With HSE06, we obtain for Mg4LaZn [P4/mmm] a lowest zone-center optical phonon frequency (negative if imaginary) of 68.94 cm-1.
Calculations on magnesium germanium nitride [R-3m, No. 166] with PET-OMat-S+D3(BJ) (machine-learned potential) yield a lowest zone-center optical phonon frequency (negative if imaginary) of 215.6 cm-1.
Calculations on AgTlGeCl$_6$ [P312, No. 149] with HSE06 yield a lowest zone-center optical phonon frequency (negative if imaginary) of 15.35 cm-1.
Calculations on TiWSi [P4/nmm, No. 129] (cell parameters taken from TiVSi) with PET-OMat-S (machine-learned potential) yield a lowest zone-center optical phonon frequency (negative if imaginary) of 147.1 cm-1.